{"formula": "triclinic Ag2BaS2SeSnTe", "sg": "#1", "xc": "MS1", "cell volume (Z = 1) [Å³]": 234.2}
{"formula": "monoclinic NbO6RhSr2", "sg": "#14", "xc": "DFT (PBE)", "volume of the unit cell (Z = 2) [Å³]": 255.0, "volume per atom [Å³]": 12.75}